{"compound": "LaCoO₃ (lanthanum cobaltate)", "space_group": "C2/c", "method": "r2SCAN+U", "hole eff. mass (6° from a) [mₑ]": 1.7, "effective mass of holes at 6° to the ab-plane normal [mₑ]": 3.4, "hole mass along the b-axis [mₑ]": 12}
{"compound": "tetradymite (Bi2Te2S)", "space_group": "R-3m", "system": "-1% uniaxial strain along [11-20]", "method": "DFT (LDA)", "lowest q = 0 optical phonon frequency ν_opt (minus sign if imaginary) [cm^-1]": 43.10}